Simulation summary

We ran r²SCAN on YAu₂Ga₂ (P4/nmm) and found that its unit cell volume is 195.7 Å³ and its number of formula units Z is 2. When PbZn₄Se₅ (R3m) is calculated with PET-OMat-S (machine-learned potential), the unit cell volume (hexagonal axes, 30 atoms) is 787.1 Å³. We ran r²SCAN on Lu₂GaAlO₆ (Cm) and found that its unit cell volume (20 atoms) is 234.9 Å³. When Mn2FeNiCu (Cmmm) is calculated with r²SCAN, the unit cell volume is 249.8 Å³ and the number of formula units Z is 4.